{"compound": "BaTl4", "space_group": "C2/m", "method": "r²SCAN", "elastic constant (C46) [GPa]": 0.1}
{"compound": "Co3Rh", "space_group": "Pmm2", "method": "r²SCAN", "interband ε2 (3 eV)": 17, "interband ε2 (5 eV)": 5.6}
{"compound": "Ge3Bi2Se6", "space_group": "R3m", "system": "under 1 GPa", "method": "r2SCAN+rVV10", "lattice constant a [Å]": 3.946, "lattice constant c [Å]": 60.97, "density [g/cm³]": 6.724, "mean distance to the nearest neighbour [Å]": 2.733, "shortest distance from Se to its first shell of neighbours [Å]": 2.604, "longest distance from Se to its first shell of neighbours [Å]": 3.125}
{"compound": "CaZn3Ga", "space_group": "I4mm", "system": "Sn substituting for Ga, 1 in 5", "method": "GGA-PBEsol", "density of states within about 0.4 eV of the Fermi level [states/eV per atom]": 0.387}
{"compound": "a-Dy0.8Si0.2O1.6/GaN insulator-semiconductor interface", "method": "r²SCAN", "remark": "a learned potential made the glass", "insulator density [g/cm³]": 7.271, "insulator's optical permittivity": 3.515}
{"compound": "Pt2CuIn", "space_group": "Cmmm", "method": "optB86b-vdW", "volume [Å³ per atom]": 15.7}
{"compound": "Sr2CeIrO6", "space_group": "P21/c", "method": "r²SCAN", "elastic constant (C44) [GPa]": 50.9, "elastic constant (C55) [GPa]": 41.1, "elastic constant (C66) [GPa]": 75.8, "elastic constant (C15) [GPa]": -1.7, "elastic constant (C25) [GPa]": 1.0, "elastic constant (C35) [GPa]": 3.2}
{"compound": "Na2HgSe2", "space_group": "I4/mmm", "system": "ε_biax = +1.6% in the (001) plane", "method": "r²SCAN", "lattice constant a [Å]": 4.311, "lattice constant c [Å]": 16.32, "density [g/cm³]": 4.428, "mean distance to the nearest neighbour [Å]": 2.669, "shortest distance from Na to its first shell of neighbours [Å]": 3.026, "longest distance from Na to its first shell of neighbours [Å]": 3.061}
{"compound": "Mn4SiO4(TeO3)Cl2", "space_group": "P21/m", "method": "r2SCAN+U+rVV10", "elastic constant (C11) [GPa]": 154, "elastic constant (C12) [GPa]": 70.5, "elastic constant (C13) [GPa]": 48.3, "elastic constant (C22) [GPa]": 115, "elastic constant (C23) [GPa]": 49.2, "elastic constant (C33) [GPa]": 66.8}
{"compound": "ordered In0.25Ga0.375Al0.375As", "space_group": "P3m1", "system": "P3m1 ordered phase, 0% dissimilar pairs", "method": "PET-MAD-S 1.6+D3(BJ) (machine-learned potential)", "energy relative to the P3m1 order with 20% unlike pairs [meV/atom]": -1.669}
{"compound": "MgWRh6", "space_group": "P4/mmm", "system": "Mo substituting for W, 1 in 4", "method": "SOGGA", "density of states within about 0.4 eV of the Fermi level [states/eV per atom]": 0.869}
{"compound": "WMo2S2Se4", "space_group": "Cm", "method": "r2SCAN+D3(BJ)", "volume [Å³ per atom]": 19.6}
{"compound": "V7Mo", "space_group": "R-3m", "method": "r²SCAN", "log moment slope with log volume": 9.22, "hydrostatic bulk modulus [GPa]": 168}
{"compound": "ordered Sn0.75Ge0.25Te", "space_group": "R3m", "system": "Ge 3d core level, reference: germanium, in space group 227", "method": "r²SCAN", "binding energy from the valence band top [eV]": 30.10, "binding energy shift [eV]": 0.74, "initial state part of the shift [eV]": 0.81, "screening part of the shift [eV]": -0.07}
{"compound": "LuHOSe", "space_group": "P21/m", "method": "CAM-B3LYP", "calculated band gap [eV]": 6.00}
{"compound": "K2MoI2Cl4", "space_group": "C2/m", "method": "r2SCAN+U+rVV10", "sizes of spin moments (with spin-orbit coupling, Mo) [μB]": 1.44}
{"compound": "Zr3Co2Ru", "space_group": "P4/mmm", "method": "r²SCAN", "site moments (Co) [μB]": 1.51}
{"compound": "La2Rh4ZnSn3", "space_group": "P-4m2", "method": "r²SCAN", "interband ε2 (0.5 eV)": 67, "interband ε2 (0.75 eV)": 47, "interband ε2 (1 eV)": 32, "interband ε2 (1.25 eV)": 23, "interband ε2 (1.5 eV)": 17, "interband ε2 (2 eV)": 18}
{"compound": "beta-strontium carbodiimide", "system": "nitrogen-site sulfur", "method": "HSE", "transition level above valence band (+1/-1) [eV]": 2.74, "transition level below conduction band (+1/-1) [eV]": 1.65}
{"compound": "La2MgSnO6", "space_group": "P21/c", "system": "at 300 K", "method": "r²SCAN", "lattice thermal conductivity [W/(m K)]": 4.7, "isotopically pure lattice thermal conductivity [W/(m K)]": 4.7, "lattice thermal conductivity in 100 nm grains [W/(m K)]": 2.9, "lattice thermal diffusivity [mm²/s]": 1.8, "isochoric heat capacity [MJ/(m³ K)]": 2.57, "heat capacity weighted anharmonic linewidth percent of frequency": 2.5}
{"compound": "Au2SbAsTe2", "space_group": "P21/c", "method": "r2SCAN+rVV10", "shear modulus [GPa]": 24, "Young's modulus [GPa]": 59}
{"compound": "Sc5Re2C7", "space_group": "Cmmm", "method": "r²SCAN", "field gradient Vzz (Re) [×10²¹ V/m²]": -44.2, "field gradient's asymmetry (Re)": 0.58, "quadrupole coupling size (Re) [MHz]": 2071, "highest NQR line (Re) [MHz]": 587}
{"compound": "C7H14N2O4", "space_group": "P-1", "method": "r2SCAN+rVV10", "volume [Å³ per atom]": 8.2}
{"compound": "ZrIr4Zn2Ge", "space_group": "P4/mmm", "method": "r²SCAN", "states at the Fermi level [per eV per atom]": 0.24}
{"compound": "rutile tin(IV) oxide", "space_group": "P42/mnm", "system": "complex formed by tin-site niobium and tin-site gallium", "method": "PBE0", "transition level above valence band (+1/0) [eV]": 0.73}
{"compound": "Sc3Mg2Ru", "space_group": "P4/mmm", "method": "r²SCAN", "interband ε2 (0.5 eV)": 65, "interband ε2 (0.75 eV)": 56, "interband ε2 (1 eV)": 28, "interband ε2 (1.25 eV)": 21, "interband ε2 (1.5 eV)": 23, "interband ε2 (2 eV)": 16}
{"compound": "lithium borocarbide", "space_group": "P63/mmc", "method": "diffusion Monte Carlo on cohesion (with LDA's fixed nodes, against r2SCAN)", "correction by diffusion Monte Carlo to the cohesive energy [eV per atom]": -0.08}
{"compound": "Ga(010) on Mg2SiO4(100)", "method": "r2SCAN+rVV10", "remark": "this method failed a lab check: a work of adhesion's change between two substrates", "work of separation [J/m²]": 0.79, "work of adhesion (at most twice the metal's surface energy) [J/m²]": 0.79, "contact angle [degrees]": 114}
{"compound": "TaTi3Co12", "space_group": "Immm", "system": "under 4.5 GPa", "method": "EAM (force field)", "remark": "doubtful: it relaxed to a cell whose proportions differ from the given one's by over 8%", "volume [Å³ per atom]": 12.2}
{"compound": "Fe3Zn5", "space_group": "Cmmm", "method": "r²SCAN", "plasma frequency [eV]": 5.89, "rms Fermi velocity [×10⁵ m/s]": 7.20, "resistivity times mean free path [×10⁻¹⁶ Ω m²]": 12.1, "lowest plasma frequency [eV]": 5.42, "highest plasma frequency [eV]": 6.16, "resistivity times mean free path along best axis [×10⁻¹⁶ Ω m²]": 10.1}
{"compound": "amorphous Si2N2O", "system": "interstitial H, mean over sites", "method": "HSE", "remark": "this method missed its lab check in oxides; a learned potential made the glass; only 1 of 12 sites gave a value", "vertical level above valence band (charge +1 to 0) [eV]": 4.59, "vertical level below conduction band (charge +1 to 0) [eV]": 0.12}
{"compound": "CaTa2Ir2", "space_group": "I4/mmm", "method": "r²SCAN", "bulk modulus [GPa]": 163}